Calculations on Co<sub>3</sub>NiSc<sub>2</sub> [R-3m, #166] with r²SCAN yield an average volume per atom of 13.7 Å^3/atom. Calculations on AgHf [P2<sub>1</sub>/m, #11] with HSE06 yield a lowest optical phonon frequency at Γ (imaginary shown as negative) of 69.82 1/cm. Calculations on Cl<sub>3</sub>CsHg [Pm-3m, #221] (with the lattice vectors of CsPbCl<sub>3</sub>) with r²SCAN yield an average DOS within approximately ±0.2 eV of the Fermi level of 0.155 states/eV per atom, an arithmetic mean of the Voigt and Reuss shear moduli of 6.39 GPa, a VRH Young's modulus of 16.01 GPa, a single-crystal elastic constant C11 of 16.41 GPa, a single-crystal elastic constant C12 of 7.97 GPa and a ν (Hill average) of 0.253. Calculations on AlGd<sub>3</sub>S<sub>7</sub>Zn [P6<sub>3</sub>, #173] with r²SCAN yield a maximum spin moment within an atomic sphere of 6.98 Bohr magnetons, a mean spin-splitting energy over the uppermost 1 eV of the occupied bands of 0.009 eV, an average spin splitting in the lowest 1 eV of unoccupied states of 0.005 eV and a min E(other magnetic orders) − min E(altermagnetic orders) of 0.0 meV per magnetic atom.